DFT results

Q: What does r2SCAN give for BaNi8As4 [I4/m, #87]?
A: The barium 5d density of states at the Fermi energy per eV per barium atom is 0.33, the nickel 3d density of states at the Fermi energy per eV per nickel atom is 0.70, the arsenic 4s density of states at the Fermi energy per eV per arsenic atom is 0.031 and the arsenic 4p density of states at the Fermi energy per eV per arsenic atom is 0.42.

Q: What does r2SCAN give for YSc2Mg8 [C2/m, #12]?
A: The yttrium 4d density of states at the Fermi energy per eV per yttrium atom is 1.28 and the scandium 3d density of states at the Fermi energy per eV per scandium atom is 1.57.

Task: estimate the r2SCAN result for ScMgRh4Al2 [P4/mmm, #123].
Answer: scandium 3d density of states at the Fermi energy per eV per scandium atom 0.17, rhodium 4d density of states at the Fermi energy per eV per rhodium atom 0.23 and aluminum 3p density of states at the Fermi energy per eV per aluminum atom 0.16

Task: estimate the r2SCAN result for triiron aluminide [I4/mmm, #139].
Answer: iron 3d density of states at the Fermi energy per eV per iron atom 0.53 and aluminum 3p density of states at the Fermi energy per eV per aluminum atom 0.25

Task: estimate the r2SCAN result for Sr2Ca2Cu3GaO9 [Ima2, #46].
Answer: strontium 4d density of states at the Fermi energy per eV per strontium atom 0.006, calcium 3d density of states at the Fermi energy per eV per calcium atom 0.005, copper 3d density of states at the Fermi energy per eV per copper atom 0.42, gallium 4s density of states at the Fermi energy per eV per gallium atom 0.002, gallium 4p density of states at the Fermi energy per eV per gallium atom 0.004 and oxygen 2p density of states at the Fermi energy per eV per oxygen atom 0.14

Task: estimate the r2SCAN result for SrPdSn [C2/m, #12].
Answer: strontium 4d density of states at the Fermi energy per eV per strontium atom 0.42, palladium 4d density of states at the Fermi energy per eV per palladium atom 0.21, tin 5s density of states at the Fermi energy per eV per tin atom 0.053 and tin 5p density of states at the Fermi energy per eV per tin atom 0.54

Task: estimate the r2SCAN result for Li3Pd [Fm-3m, #225].
Answer: palladium 4d density of states at the Fermi energy per eV per palladium atom 0.086

Task: estimate the r2SCAN result for RhPd3Si4 [Pm, #6].
Answer: rhodium 4d density of states at the Fermi energy per eV per rhodium atom 0.28, palladium 4d density of states at the Fermi energy per eV per palladium atom 0.14 and silicon 3p density of states at the Fermi energy per eV per silicon atom 0.19

Q: What does r2SCAN give for NiSc2N2 [I4/mmm, #139]?
A: The nickel 3d density of states at the Fermi energy per eV per nickel atom is 0.26, the scandium 3d density of states at the Fermi energy per eV per scandium atom is 0.099 and the nitrogen 2p density of states at the Fermi energy per eV per nitrogen atom is 0.071.

Task: estimate the r2SCAN result for ordered Hf0.25Ti0.75Mn [P4/mmm, #123].
Answer: hafnium 5d density of states at the Fermi energy per eV per hafnium atom 0.73, titanium 3d density of states at the Fermi energy per eV per titanium atom 1.02 and manganese 3d density of states at the Fermi energy per eV per manganese atom 1.03

Task: estimate the r2SCAN result for Ti4WCo5 [P4/mmm, #123].
Answer: titanium 3d density of states at the Fermi energy per eV per titanium atom 0.78, tungsten 5d density of states at the Fermi energy per eV per tungsten atom 0.58 and cobalt 3d density of states at the Fermi energy per eV per cobalt atom 0.19

Task: estimate the r2SCAN result for CrFe2Pt8 [C2/m, #12].
Answer: chromium 3d density of states at the Fermi energy per eV per chromium atom 0.80, iron 3d density of states at the Fermi energy per eV per iron atom 0.58 and platinum 5d density of states at the Fermi energy per eV per platinum atom 0.59

Task: estimate the r2SCAN result for Au4InBi [Cmcm].
Answer: gold 5d density of states at the Fermi energy per eV per gold atom 0.075, indium 5s density of states at the Fermi energy per eV per indium atom 0.14, indium 5p density of states at the Fermi energy per eV per indium atom 0.31, bismuth 6s density of states at the Fermi energy per eV per bismuth atom 0.020 and bismuth 6p density of states at the Fermi energy per eV per bismuth atom 0.50

Task: estimate the r2SCAN result for CaAg4Zn2Al [R-3m, #166].
Answer: calcium 3d density of states at the Fermi energy per eV per calcium atom 0.50, silver 4d density of states at the Fermi energy per eV per silver atom 0.039, zinc 3d density of states at the Fermi energy per eV per zinc atom 0.006 and aluminum 3p density of states at the Fermi energy per eV per aluminum atom 0.37

Q: What does r2SCAN give for Ca2MgPt2Ge3 [Cm]?
A: The calcium 3d density of states at the Fermi energy per eV per calcium atom is 0.32, the platinum 5d density of states at the Fermi energy per eV per platinum atom is 0.20, the germanium 4s density of states at the Fermi energy per eV per germanium atom is 0.032 and the germanium 4p density of states at the Fermi energy per eV per germanium atom is 0.36.

Q: What does r2SCAN give for Pt2B [Pnnm, #58]?
A: The platinum 5d density of states at the Fermi energy per eV per platinum atom is 0.16 and the boron 2p density of states at the Fermi energy per eV per boron atom is 0.15.